AlBr$_2$Cl$_2$Cs in R3m was studied in DFT (PBEsol), where its m$_e$* equals 0.46 m₀.
thallium indium bromide (TlInBr$_3$) in R3 was studied in DFT (PBEsol), where its m$_e$* equals 0.38 m₀.
sodium scandium neptunium selenide (Na$_4$Sc$_3$NpSe$_8$) in R$\bar{3}$m was studied in DFT (r2SCAN), where its m$_e$* equals 0.83 m₀.
tin selenide (Sn$_5$Se$_4$) in P2$_1$/c was studied in r²SCAN+rVV10, where its m$_e$* equals 0.37 m₀.
Within DFT (r2SCAN), Cu2GeSe3 in Cmc21 is found to have a m$_e$* of 0.07 m₀.
Within DFT (r2SCAN), rubidium silver fluoride (RbAgF$_4$) in I4/mcm is found to have a m$_e$* of 8.50 m₀.
Within hybrid DFT (HSE06), potassium ytterbium bromide (KYbBr$_3$) in Pm$\bar{3}$m (+1.5% biaxial strain in the (111) plane) is found to have a m$_e$* of 0.37 m₀.
Within DFT (r2SCAN), M-type LuTaO4 in C2/c (+1% biaxial strain in the (100) plane) (remark: doubtful) is found to have a m$_e$* of 1.48 m₀.
Within DFT (r2SCAN), Ag2SiO3 in P212121 (+0.75% biaxial strain in the (001) plane) is found to have a m$_e$* of 0.51 m₀.
CdN$_2$Si in I$\bar{4}$2d (+2.4% biaxial strain in the (001) plane) was studied in DFT (r2SCAN), where its m$_e$* equals 0.31 m₀.
Within DFT (r2SCAN), F$_5$NaORb$_2$Zr in I4mm is found to have a m$_e$* of 12.00 m₀.
Within optB86b-vdW, C8H18N2O4 in C2/m (at 2 GPa) (remark: doubtful) is found to have a m$_e$* of 2.00 m₀.
Within r²SCAN+rVV10, BKS$_3$Tl$_2$ in P2$_1$/m is found to have a m$_e$* of 0.53 m₀.
ordered K$_{0.75}$Na$_{0.25}$NbO$_3$ in Im$\bar{3}$m (-3.6% biaxial strain in the (111) plane) was studied in DFT (r2SCAN) (remark: doubtful: the result may have an error that comes from the set-up or the analysis), where its m$_e$* equals 0.41 m₀.
rubidium calcium thorium oxide (Rb$_2$CaThO$_4$) in P2/m was studied in DFT (r2SCAN), where its m$_e$* equals 0.69 m₀.
Within PBEsol+D3(BJ), C6H4BrNO2 in P1 (at 2 GPa) is found to have a m$_e$* of 3.93 m₀.